Calculated properties

Ca2O(OH)2 (P-3m1, trigonal) by r2SCAN+rVV10 => formation energy per atom -2.37 eV/atom
MgTi2Rh3 (P4/mmm) by OFR2 (remark: doubtful: it includes the strain energy of another functional's geometry) => formation energy per atom -0.77 eV/atom